Calculations on ScSbS3 in P21/m with r2SCAN with spin–orbit coupling (remark: The undoped crystal's own electrons and holes change the coefficient by 10 μV/K or more up to 10¹⁸ per cm³ at 900 K, and the second set's often at heavier doping and lower temperature too. Those values hang on the gap, and on giving electrons and holes the same relaxation time. r2SCAN usually makes a gap too narrow. HSE06 gives these bands a gap of 1.31 eV) yield a conductivity-to-relaxation-time ratio (undoped, most conductive direction, 600 K) of 0.0011 ×10¹⁸ per Ω m s, a conductivity-to-relaxation-time ratio (undoped, most conductive direction, 900 K) of 0.037 ×10¹⁸ per Ω m s, an undoped electrical conductivity normalised by relaxation time τ (second principal axis, 600 K) of 0.0010 ×10¹⁸ per Ω m s, an undoped electrical conductivity normalised by relaxation time τ (second principal axis, 900 K) of 0.032 ×10¹⁸ per Ω m s, a relaxation-time-normalized conductivity at 600 K (undoped, third-highest principal value) of 0.00038 ×10¹⁸ per Ω m s and a relaxation-time-normalized conductivity at 900 K (undoped, third-highest principal value) of 0.010 ×10¹⁸ per Ω m s.
With r2SCAN with spin–orbit coupling, we obtain for SbSe2 in C2/m (remark: The undoped crystal's own electrons and holes change the coefficient by 10 μV/K or more up to 10¹⁹ per cm³ at 900 K, and the second set's often at heavier doping and lower temperature too. Those values hang on the gap, and on giving electrons and holes the same relaxation time. r2SCAN usually makes a gap too narrow. HSE06 gives these bands a gap of 1.14 eV) an electrical conductivity per relaxation time σ/τ of the undoped material at 600 K of 0.0028 ×10¹⁸ per Ω m s and an electrical conductivity per relaxation time σ/τ of the undoped material at 900 K of 0.083 ×10¹⁸ per Ω m s.
With r2SCAN with spin–orbit coupling, we obtain for Cu2HgGeTe2Se2 in C2 (remark: The undoped crystal's own electrons and holes change the coefficient by 10 μV/K or more up to 10¹⁹ per cm³ at 300 K, up to 10²⁰ at 600 K and up to 10²⁰ at 900 K, and the second set's often at heavier doping and lower temperature too. Those values, of which some even have their sign reversed, hang on the overlap, and on giving electrons and holes the same relaxation time. r2SCAN can close a real gap. HSE06 gives these bands a gap of 0.34 eV) a relaxation-time-normalized conductivity at 300 K (undoped, third-highest principal value) of 1.4 ×10¹⁸ per Ω m s, a relaxation-time-normalized conductivity at 600 K (undoped, third-highest principal value) of 3.5 ×10¹⁸ per Ω m s and a relaxation-time-normalized conductivity at 900 K (undoped, third-highest principal value) of 6.5 ×10¹⁸ per Ω m s.
With r2SCAN with spin–orbit coupling, we obtain for Ag2GeO3 in P212121 (remark: The undoped crystal's own electrons and holes change the coefficient by 10 μV/K or more up to 10¹⁹ per cm³ at 600 K and up to 10²⁰ at 900 K, and the second set's often at heavier doping and lower temperature too. Those values, of which some even have their sign reversed, hang on the gap, and on giving electrons and holes the same relaxation time. r2SCAN usually makes a gap too narrow. HSE06 gives these bands a gap of 1.29 eV) an a-axis electrical conductivity per relaxation time σ/τ of the undoped material at 600 K of 0.13 ×10¹⁸ per Ω m s, an a-axis electrical conductivity per relaxation time σ/τ of the undoped material at 900 K of 0.97 ×10¹⁸ per Ω m s, a σbb/τ at zero doping and T = 300 K of 0.00059 ×10¹⁸ per Ω m s, a σbb/τ at zero doping and T = 600 K of 0.097 ×10¹⁸ per Ω m s and a σbb/τ at zero doping and T = 900 K of 0.72 ×10¹⁸ per Ω m s.
With r2SCAN with spin–orbit coupling, we obtain for SrSn4Te5 in Immm (remark: The undoped crystal's own electrons and holes change the coefficient by 10 μV/K or more up to 10¹⁸ per cm³ at 600 K and up to 10¹⁹ at 900 K, and the second set's often at heavier doping and lower temperature too. Those values hang on the gap, and on giving electrons and holes the same relaxation time. r2SCAN usually makes a gap too narrow. HSE06 gives these bands a gap of 0.48 eV) a conductivity-to-relaxation-time ratio (undoped, c direction, 300 K) of 0.00069 ×10¹⁸ per Ω m s, a conductivity-to-relaxation-time ratio (undoped, c direction, 600 K) of 0.055 ×10¹⁸ per Ω m s and a conductivity-to-relaxation-time ratio (undoped, c direction, 900 K) of 0.37 ×10¹⁸ per Ω m s.
With r2SCAN with spin–orbit coupling, we obtain for InGa3N4 in Cm a conductivity-to-relaxation-time ratio (undoped, most conductive direction, 900 K) of 0.0013 ×10¹⁸ per Ω m s, an undoped electrical conductivity normalised by relaxation time τ (second principal axis, 900 K) of 0.0013 ×10¹⁸ per Ω m s and a relaxation-time-normalized conductivity at 900 K (undoped, third-highest principal value) of 0.0012 ×10¹⁸ per Ω m s.
With HSE06 with spin–orbit coupling, we obtain for Ag6GeO4(SO4) in I41/amd an a-axis electrical conductivity per relaxation time σ/τ of the undoped material at 600 K of 0.0020 ×10¹⁸ per Ω m s, an a-axis electrical conductivity per relaxation time σ/τ of the undoped material at 900 K of 0.044 ×10¹⁸ per Ω m s, a conductivity-to-relaxation-time ratio (undoped, c direction, 600 K) of 0.0023 ×10¹⁸ per Ω m s and a conductivity-to-relaxation-time ratio (undoped, c direction, 900 K) of 0.053 ×10¹⁸ per Ω m s.
Calculations on MgHgSe2 in P3m1 with r2SCAN with spin–orbit coupling (remark: The undoped crystal's own electrons and holes change the coefficient by 10 μV/K or more up to 10¹⁸ per cm³ at 600 K and up to 10¹⁹ at 900 K, and the second set's often at heavier doping and lower temperature too. Those values, of which some even have their sign reversed, hang on the gap, and on giving electrons and holes the same relaxation time. r2SCAN usually makes a gap too narrow. HSE06 gives these bands a gap of 1.03 eV) yield an electrical conductivity per relaxation time σ/τ of the undoped material at 600 K of 0.0090 ×10¹⁸ per Ω m s and an electrical conductivity per relaxation time σ/τ of the undoped material at 900 K of 0.13 ×10¹⁸ per Ω m s.
With r2SCAN with spin–orbit coupling, we obtain for Ba3Sr3As4P2 in P-62m (remark: The undoped crystal's own electrons and holes change the coefficient by 10 μV/K or more up to 10¹⁸ per cm³ at 600 K and up to 10¹⁹ at 900 K, and the second set's often at heavier doping and lower temperature too. Those values, of which some even have their sign reversed, hang on the gap, and on giving electrons and holes the same relaxation time. r2SCAN usually makes a gap too narrow. HSE06 gives these bands a gap of 0.87 eV) an a-axis electrical conductivity per relaxation time σ/τ of the undoped material at 300 K of 1.5e-05 ×10¹⁸ per Ω m s, an a-axis electrical conductivity per relaxation time σ/τ of the undoped material at 600 K of 0.0084 ×10¹⁸ per Ω m s, an a-axis electrical conductivity per relaxation time σ/τ of the undoped material at 900 K of 0.085 ×10¹⁸ per Ω m s, a conductivity-to-relaxation-time ratio (undoped, c direction, 300 K) of 8.5e-05 ×10¹⁸ per Ω m s, a conductivity-to-relaxation-time ratio (undoped, c direction, 600 K) of 0.054 ×10¹⁸ per Ω m s and a conductivity-to-relaxation-time ratio (undoped, c direction, 900 K) of 0.66 ×10¹⁸ per Ω m s.
Calculations on SmMgIn in P-62m with r2SCAN with spin–orbit coupling (remark: The undoped crystal's own electrons and holes change the coefficient by 10 μV/K or more up to 10²⁰ per cm³ at 300 K, up to 10²¹ at 600 K and up to 10²¹ at 900 K, and the second set's often at heavier doping and lower temperature too. Those values, of which some even have their sign reversed, hang on the overlap, and on giving electrons and holes the same relaxation time. r2SCAN can close a real gap. In the DFT code and without spin-orbit coupling, HSE06 gives these bands no gap) yield an electrical conductivity per relaxation time σ/τ of the undoped material at 300 K of 41 ×10¹⁸ per Ω m s, an electrical conductivity per relaxation time σ/τ of the undoped material at 600 K of 41 ×10¹⁸ per Ω m s and an electrical conductivity per relaxation time σ/τ of the undoped material at 900 K of 44 ×10¹⁸ per Ω m s.
With HSE06 with spin–orbit coupling, we obtain for Ba2Si in Pnma an a-axis electrical conductivity per relaxation time σ/τ of the undoped material at 300 K of 0.0017 ×10¹⁸ per Ω m s, an a-axis electrical conductivity per relaxation time σ/τ of the undoped material at 600 K of 0.10 ×10¹⁸ per Ω m s, an a-axis electrical conductivity per relaxation time σ/τ of the undoped material at 900 K of 0.53 ×10¹⁸ per Ω m s, a σbb/τ at zero doping and T = 300 K of 0.0038 ×10¹⁸ per Ω m s, a σbb/τ at zero doping and T = 600 K of 0.21 ×10¹⁸ per Ω m s and a σbb/τ at zero doping and T = 900 K of 1.0 ×10¹⁸ per Ω m s.
Calculations on LiMg2Tl in Fm-3m with HSE06 with spin–orbit coupling yield an electrical conductivity per relaxation time σ/τ of the undoped material at 300 K of 310 ×10¹⁸ per Ω m s, an electrical conductivity per relaxation time σ/τ of the undoped material at 600 K of 310 ×10¹⁸ per Ω m s and an electrical conductivity per relaxation time σ/τ of the undoped material at 900 K of 320 ×10¹⁸ per Ω m s.
Calculations on SrYAgSeS2 in Cmcm with r2SCAN with spin–orbit coupling yield an electrical conductivity per relaxation time σ/τ of the undoped material at 900 K of 4.7e-05 ×10¹⁸ per Ω m s.
Calculations on BaAl2Si2 in Pnma with HSE06 with spin–orbit coupling yield an a-axis electrical conductivity per relaxation time σ/τ of the undoped material at 300 K of 11 ×10¹⁸ per Ω m s, an a-axis electrical conductivity per relaxation time σ/τ of the undoped material at 600 K of 13 ×10¹⁸ per Ω m s, an a-axis electrical conductivity per relaxation time σ/τ of the undoped material at 900 K of 15 ×10¹⁸ per Ω m s, a σbb/τ at zero doping and T = 300 K of 23 ×10¹⁸ per Ω m s, a σbb/τ at zero doping and T = 600 K of 29 ×10¹⁸ per Ω m s and a σbb/τ at zero doping and T = 900 K of 36 ×10¹⁸ per Ω m s.
Calculations on Yb2CdSb2 in Cmc21 with r2SCAN with spin–orbit coupling (remark: The undoped crystal's own electrons and holes change the coefficient by 10 μV/K or more up to 10²¹ per cm³ at 300 K, up to 10²¹ at 600 K and up to 10²¹ at 900 K, and the second set's often at heavier doping and lower temperature too. Those values, of which some even have their sign reversed, hang on the overlap, and on giving electrons and holes the same relaxation time. r2SCAN can close a real gap. HSE06 gives these bands no gap; The holes are so heavy that they may hop rather than move in bands, which the calculation assumes) yield an electrical conductivity per relaxation time σ/τ of the undoped material at 300 K of 19 ×10¹⁸ per Ω m s, an electrical conductivity per relaxation time σ/τ of the undoped material at 600 K of 37 ×10¹⁸ per Ω m s and an electrical conductivity per relaxation time σ/τ of the undoped material at 900 K of 53 ×10¹⁸ per Ω m s.
Calculations on BaAg2O4 in I41/a with r2SCAN with spin–orbit coupling (remark: The undoped crystal's own electrons and holes change the coefficient by 10 μV/K or more up to 10¹⁹ per cm³ at 900 K, and the second set's often at heavier doping and lower temperature too. Those values hang on the gap, and on giving electrons and holes the same relaxation time. r2SCAN usually makes a gap too narrow; The holes are so heavy that they may hop rather than move in bands, which the calculation assumes) yield an a-axis electrical conductivity per relaxation time σ/τ of the undoped material at 600 K of 4.1e-05 ×10¹⁸ per Ω m s, an a-axis electrical conductivity per relaxation time σ/τ of the undoped material at 900 K of 0.0039 ×10¹⁸ per Ω m s, a conductivity-to-relaxation-time ratio (undoped, c direction, 600 K) of 6.9e-05 ×10¹⁸ per Ω m s and a conductivity-to-relaxation-time ratio (undoped, c direction, 900 K) of 0.0064 ×10¹⁸ per Ω m s.